Calculated properties

1. V6RhSn (space group #200): r²SCAN 5p-projected electron count per Sn site in the occupied bands 3.2, band center ε_5p − EF of occupied Sn states -3.86 eV
2. Yb2Pd2In (space group #127): r²SCAN 5s-projected electron count per In site in the occupied bands 1.0, band center ε_5s − EF of occupied In states -5.73 eV, 5p-projected electron count per In site in the occupied bands 2.0, band center ε_5p − EF of occupied In states -2.34 eV